- (1 0 1) RhPt₄ surface [I4/m], outermost layer Pt, subsurface Pt, Pt and Pt and, on the other side, outermost layer Rh, subsurface Pt: DFT (r2SCAN) mean surface energy 2.15 J/m², mean tensile surface stress averaged over directions 2.9 N/m
- (0 0 1) CaIr₂Ge₂ surface [I4/mmm], outermost layer Ca, subsurface Ge and, on the other side, outermost layer Ge, subsurface 2 Ir: DFT (r2SCAN) mean surface energy 1.04 J/m², mean tensile surface stress averaged over directions 0.4 N/m
- Ir3Si4 [Pnma], (100) surface, ending in half a plane of Si over Si and 2 Ir and, on the other side, ending in half a plane of Si over Si and Ir: DFT (r2SCAN) mean surface energy 2.03 J/m², mean tensile surface stress averaged over directions 1.5 N/m
- (1 0 1) UIrSi₃ surface [I4mm], outermost layer half a layer of U, subsurface Si: DFT (r2SCAN) mean surface energy 1.60 J/m², mean tensile surface stress averaged over directions 1.6 N/m
- (1 1 0) YFe₄P₁₂ surface [Im3̄], outermost layer P, subsurface 2 P and, on the other side, outermost layer 2 P, subsurface Fe₂P₂: DFT (r2SCAN) mean surface energy 1.64 J/m², mean tensile surface stress averaged over directions -0.3 N/m
- (0001) LaScPt₂Si₂ surface [P3̄m1], outermost layer PtSi, subsurface Sc and, on the other side, outermost layer La, subsurface PtSi: DFT (r2SCAN) mean surface energy 1.52 J/m², mean tensile surface stress averaged over directions 1.2 N/m
- (0001) Ba₅Er₂Al₂ZrO₁₃ surface [P6₃/mmc], outermost layer BaO, subsurface Al and, on the other side, outermost layer Al, subsurface 3 O: DFT (r2SCAN) mean surface energy 1.06 J/m², filled surface states above valence top 0.63 eV, mean tensile surface stress averaged over directions 0.1 N/m
- (0 0 1) Sr₂IrPd₃Sn₄ surface [P4̄m2], outermost layer half a layer of Sr, subsurface Sn and, on the other side, outermost layer half a layer of Sr, subsurface Pd: DFT (r2SCAN) mean surface energy 0.99 J/m², mean tensile surface stress averaged over directions -0.4 N/m
- (0 0 1) LaIrGe surface [I4₁md], outermost layer La, subsurface Ge and, on the other side, outermost layer Ir, subsurface Ge: DFT (r2SCAN) mean surface energy 1.53 J/m², mean tensile surface stress averaged over directions -0.5 N/m